Compound	Space group	Functional	Result
BaNiGa3	Cmcm	r2SCAN	energy above the convex hull 104 meV atom⁻¹; E_coh 3.45 eV atom⁻¹; electronic density of states at the Fermi level N(EF) 0.51 per eV per atom; γ_bare 6.00 mJ/(mol K²); crystal density 6.44 g/cc
ZrPt8Al2	Immm	r2SCAN	energy above the convex hull 84 meV atom⁻¹; E_coh 6.14 eV atom⁻¹; electronic density of states at the Fermi level N(EF) 0.52 per eV per atom; γ_bare 13.6 mJ/(mol K²); crystal density 16.33 g/cc; formation energy with SOC -0.801 eV atom⁻¹
BaSrAs	P21/m	r2SCAN+rVV10	energy above the convex hull 92 meV atom⁻¹; E_coh 3.47 eV atom⁻¹; electronic density of states at the Fermi level N(EF) 0.32 per eV per atom; γ_bare 2.28 mJ/(mol K²); crystal density 3.43 g/cc
Ba4Cd3Tl	I4/mmm	r2SCAN	energy above the convex hull 0.0 meV atom⁻¹; E_coh 2.07 eV atom⁻¹; electronic density of states at the Fermi level N(EF) 0.74 per eV per atom; γ_bare 13.92 mJ/(mol K²); crystal density 5.94 g/cc; formation energy with SOC -0.409 eV atom⁻¹
Y5Sc4Ga4	I4/m	r2SCAN	energy above the convex hull 49 meV atom⁻¹; E_coh 4.18 eV atom⁻¹; electronic density of states at the Fermi level N(EF) 0.72 per eV per atom; γ_bare 22.0 mJ/(mol K²); crystal density 4.69 g/cc
CuHf4S8	F-43m	r2SCAN	energy above the convex hull 14 meV atom⁻¹; E_coh 5.73 eV atom⁻¹; electronic density of states at the Fermi level N(EF) 0.25 per eV per atom; γ_bare 7.7 mJ/(mol K²); crystal density 6.24 g/cc; formation energy with SOC -1.648 eV atom⁻¹
Ti3Ir2Zn	P4/mmm	r2SCAN	energy above the convex hull 72 meV atom⁻¹; E_coh 5.64 eV atom⁻¹; electronic density of states at the Fermi level N(EF) 0.88 per eV per atom; γ_bare 12.42 mJ/(mol K²); crystal density 10.95 g/cc; formation energy with SOC -0.670 eV atom⁻¹
Ti6ZnGe3	Cmcm	r2SCAN	energy above the convex hull 82 meV atom⁻¹; E_coh 4.69 eV atom⁻¹; electronic density of states at the Fermi level N(EF) 0.50 per eV per atom; γ_bare 11.9 mJ/(mol K²); crystal density 5.88 g/cc
ScNb3C4	Cmmm	r2SCAN	energy above the convex hull 0.0 meV atom⁻¹; E_coh 7.45 eV atom⁻¹; electronic density of states at the Fermi level N(EF) 0.29 per eV per atom; γ_bare 5.52 mJ/(mol K²); crystal density 6.74 g/cc
BiSb2Te3	P-3m1	r2SCAN+rVV10	energy above the convex hull 7 meV atom⁻¹; E_coh 2.77 eV atom⁻¹; electronic density of states at the Fermi level N(EF) 0.015 per eV per atom; γ_bare 0.18 mJ/(mol K²); crystal density 6.95 g/cc; formation energy with SOC -0.127 eV atom⁻¹
Ag14InSb	Amm2	r2SCAN	energy above the convex hull 57 meV atom⁻¹; E_coh 2.79 eV atom⁻¹; electronic density of states at the Fermi level N(EF) 0.25 per eV per atom; γ_bare 9.3 mJ/(mol K²); crystal density 9.97 g/cc; formation energy with SOC 0.026 eV atom⁻¹
BaIn	Pmma	r2SCAN	energy above the convex hull 28 meV atom⁻¹; E_coh 2.77 eV atom⁻¹; electronic density of states at the Fermi level N(EF) 0.44 per eV per atom; γ_bare 2.10 mJ/(mol K²); crystal density 5.64 g/cc
BaMg2Zn2	I4/mmm	r2SCAN	energy above the convex hull 23 meV atom⁻¹; E_coh 1.83 eV atom⁻¹; electronic density of states at the Fermi level N(EF) 0.69 per eV per atom; γ_bare 8.10 mJ/(mol K²); crystal density 4.04 g/cc
Ni4As	I4/m	r2SCAN	energy above the convex hull 88 meV atom⁻¹; E_coh 4.36 eV atom⁻¹; electronic density of states at the Fermi level N(EF) 0.90 per eV per atom; γ_bare 10.65 mJ/(mol K²); crystal density 9.34 g/cc
NbFe3Ni12	P4/mmm	r2SCAN	energy above the convex hull 23 meV atom⁻¹; E_coh 4.91 eV atom⁻¹; electronic density of states at the Fermi level N(EF) 0.56 per eV per atom; γ_bare 21.1 mJ/(mol K²); crystal density 8.97 g/cc
Zr3SiSe3	I4132	r2SCAN	energy above the convex hull 29 meV atom⁻¹; E_coh 5.58 eV atom⁻¹; electronic density of states at the Fermi level N(EF) 0.37 per eV per atom; γ_bare 6.09 mJ/(mol K²); crystal density 5.70 g/cc
Ba2AgRuO6	Pmmn	r2SCAN	energy above the convex hull 50 meV atom⁻¹; E_coh 4.76 eV atom⁻¹; electronic density of states at the Fermi level N(EF) 0.31 per eV per atom; γ_bare 7.3 mJ/(mol K²); crystal density 6.75 g/cc
LaY2In6	P6/mmm	r2SCAN	energy above the convex hull 50 meV atom⁻¹; E_coh 3.52 eV atom⁻¹; electronic density of states at the Fermi level N(EF) 0.51 per eV per atom; γ_bare 10.89 mJ/(mol K²); crystal density 7.09 g/cc
RuAl4	Cm	r2SCAN	energy above the convex hull 47 meV atom⁻¹; E_coh 4.57 eV atom⁻¹; electronic density of states at the Fermi level N(EF) 0.33 per eV per atom; γ_bare 3.90 mJ/(mol K²); crystal density 4.66 g/cc
Ba4AuGa	C2/c	r2SCAN	energy above the convex hull 52 meV atom⁻¹; E_coh 2.81 eV atom⁻¹; electronic density of states at the Fermi level N(EF) 0.80 per eV per atom; γ_bare 11.34 mJ/(mol K²); crystal density 5.18 g/cc; formation energy with SOC -0.406 eV atom⁻¹
YSc2SiC	P4/mmm	r2SCAN	energy above the convex hull 102 meV atom⁻¹; E_coh 5.58 eV atom⁻¹; electronic density of states at the Fermi level N(EF) 0.46 per eV per atom; γ_bare 5.35 mJ/(mol K²); crystal density 3.84 g/cc
MgPt2Sn2	C2/m	r2SCAN	energy above the convex hull 232 meV atom⁻¹; E_coh 4.37 eV atom⁻¹; electronic density of states at the Fermi level N(EF) 0.25 per eV per atom; γ_bare 3.00 mJ/(mol K²); crystal density 9.86 g/cc; formation energy with SOC -0.417 eV atom⁻¹
La2YAg6	P6/mmm	r2SCAN	energy above the convex hull 35 meV atom⁻¹; E_coh 3.51 eV atom⁻¹; electronic density of states at the Fermi level N(EF) 0.76 per eV per atom; γ_bare 16.02 mJ/(mol K²); crystal density 7.88 g/cc
CaMgCuGa	C2/m	r2SCAN	energy above the convex hull 97 meV atom⁻¹; E_coh 2.86 eV atom⁻¹; electronic density of states at the Fermi level N(EF) 0.35 per eV per atom; γ_bare 3.32 mJ/(mol K²); crystal density 3.95 g/cc